Simulation summary

Within r2SCAN+rVV10, TiO2(101) [P42/mnm] on top of hexagonal Ru(0001) (remark: it rests on a soft mode; an idealized interface; this method failed its lab check) is found to have an inverse interface capacitance (electronic and ionic response) of -0.8 m²/F and a relaxed-ion equivalent oxide thickness change ΔEOT of -0.3 Å.